When SnSi in P63mc is calculated with LAK, the volume of the unit cell (4 atoms) is 113.5 Å³. When Mn6Ge in C2/m is calculated with r2SCAN meta-GGA, the volume of the unit cell is 198.0 Å³, the number of formula units Z is 2 and the volume per atom is 14.14 Å³. When rhombohedral EuS$_2$Tl in R$\bar{3}$m, #166 is calculated with r2SCAN meta-GGA, the volume of the unit cell (hexagonal axes, 12 atoms) is 325.8 Å³. We ran HISS on monoclinic Cd$_2$S$_3$SeZn$_2$ in C2, #5 and found that its volume of the unit cell is 366.5 Å³, its number of formula units Z is 2 and its volume per atom is 22.91 Å³. We ran r2SCAN meta-GGA on TaFeSi in Pnma and found that its volume of the unit cell (12 atoms) is 163.3 Å³ and its volume per atom is 13.61 Å³. We ran r2SCAN+rVV10 on NaLiInGaTe4 in I-4 and found that its volume of the unit cell (16 atoms) is 533.1 Å³. We ran GGA-PBEsol on Cd2Mg5Se7 in R3m and found that its volume of the unit cell (hexagonal axes) is 1122 Å³ and its number of atoms in the cell is 42. We ran CHGNet 0.3.0 (machine-learned potential) on hexagonal HfN$_2$Ta in P$\bar{6}$m2, #187 and found that its volume of the unit cell (4 atoms) is 44.35 Å³. We ran SevenNet-l3i5 (machine-learned potential) on ScSeS in P-1 and found that its volume of the unit cell is 132.4 Å³ and its number of atoms in the cell is 6. We ran r2SCAN+rVV10 on rhombohedral LuNZr$_2$ in R3m, #160 and found that its volume of the unit cell (hexagonal axes) is 224.4 Å³ and its number of formula units Z is 3. We ran GGA-PBEsol on cubic PdSSe in P2$_1$3, #198 and found that its volume of the unit cell is 216.6 Å³, its number of atoms in the cell is 12 and its volume per atom is 18.05 Å³. When cubic CuO$_3$Y in Pm$\bar{3}$m, #221 is calculated with WC, the volume of the unit cell (5 atoms) is 52.33 Å³ and the volume per atom is 10.47 Å³. We ran EAM (force field) on tetragonal Co$_3$Fe$_2$Pt$_3$ in P4mm, #99 and found that its volume of the unit cell is 99.05 Å³, its number of formula units Z is 1 and its volume per atom is 12.38 Å³. When monoclinic ClS$_4$Sb$_3$ in P2$_1$/m, #11 is calculated with r2SCAN+rVV10, the volume of the unit cell is 407.8 Å³, the number of formula units Z is 2 and the volume per atom is 25.49 Å³. We ran BEEF-vdW on rhombohedral Ba$_4$CdLi$_3$Pd$_4$Zn$_4$ in R3m, #160 and found that its volume of the unit cell (hexagonal axes) is 1255 Å³, its number of formula units Z is 3 and its volume per atom is 26.16 Å³. We ran GGA-PBE on trigonal CrMo$_7$N$_8$ in P3m1, #156 and found that its volume of the unit cell is 158.8 Å³, its number of formula units Z is 1 and its volume per atom is 9.927 Å³. We ran r2SCAN+rVV10 on LuAuS2 in R-3m and found that its volume of the unit cell (hexagonal axes, 12 atoms) is 295.1 Å³ and its volume per atom is 24.59 Å³. When orthorhombic CaPdSi in Pnma, #62 is calculated with r2SCAN meta-GGA, the volume of the unit cell (Z = 4) is 227.3 Å³. We ran SevenNet-l3i5 (machine-learned potential) on monoclinic Au$_2$SnSr$_2$ in C2/m, #12 and found that its volume of the unit cell (10 atoms) is 284.6 Å³. When rhombohedral AuCoIn$_2$Sb$_2$ in R$\bar{3}$m, #166 is calculated with GGA-PBEsol, the volume of the unit cell (hexagonal axes, Z = 3) is 393.4 Å³. When monoclinic GeNi$_2$Si in P2$_1$/m, #11 is calculated with MACE-MPA-0 (machine-learned potential), the volume of the unit cell is 103.2 Å³, the number of formula units Z is 2 and the volume per atom is 12.89 Å³. We ran GGA-PBEsol on Pd2Ag2Al in I4/mmm and found that its volume of the unit cell (Z = 2) is 151.3 Å³. When orthorhombic Cu$_2$MnSe$_2$SiTe$_2$ in Fmm2, #42 is calculated with PET-OMat-S+D3(BJ) (machine-learned potential), the volume of the unit cell (Z = 4) is 753.0 Å³. We ran RPBE on tolbachite (copper(II) chloride) in C2/m, #12 and found that its volume of the unit cell is 233.6 Å³ and its number of atoms in the cell is 6. When monoclinic As$_2$Bi$_2$HgIn in Pm, #6 is calculated with HSE06 hybrid DFT, the volume of the unit cell (Z = 1) is 165.1 Å³ and the volume per atom is 27.52 Å³. We ran GGA-PBE on monoclinic NbO$_8$Sc$_2$Ta in C2, #5 and found that its volume of the unit cell (24 atoms) is 271.3 Å³. We ran GGA-PBEsol on cubic NiPt$_3$Si$_4$Ta$_4$ in P$\bar{4}$3m, #215 and found that its volume of the unit cell is 201.5 Å³ and its number of atoms in the cell is 12. When monoclinic Cs$_2$K$_2$Na$_4$SeTe$_3$ in Pm, #6 is calculated with HSE06 hybrid DFT, the volume of the unit cell is 440.3 Å³, the number of formula units Z is 1 and the volume per atom is 36.69 Å³. We ran r2SCAN meta-GGA on orthorhombic BiO$_3$Y in Pnma, #62 and found that its volume of the unit cell (Z = 4) is 301.2 Å³. When tetragonal La$_4$Ni$_2$O$_9$ in P4$_2$/nnm, #134 is calculated with r2SCAN meta-GGA, the volume of the unit cell is 380.1 Å³ and the number of formula units Z is 2. We ran GGA-PBE on orthorhombic As$_3$Ga$_3$In$_2$N$_2$ in Imm2, #44 and found that its volume of the unit cell (Z = 2) is 404.6 Å³. When CaO4 in C2/c is calculated with SevenNet-l3i5 (machine-learned potential) (remark: doubtful: it relaxed to a cell whose proportions differ from the given one's by over 8%), the volume of the unit cell is 228.8 Å³, the number of formula units Z is 4 and the volume per atom is 11.44 Å³.